Calculated properties

| crystal | symmetry | functional | energy above hull (E_hull) [meV/atom] | cohesive energy of the solid [eV atom⁻¹] | crystallographic density Dx [g cm⁻³] | total magnetic moment [μB per formula unit] | formation enthalpy with spin-orbit coupling [eV atom⁻¹] |
|---|---|---|---|---|---|---|---|
| tetragonal YbCmV₂O₈ | No. 119 | DFT (r2SCAN) | 7 | 6.27 | 6.64 | 6 | -3.117 |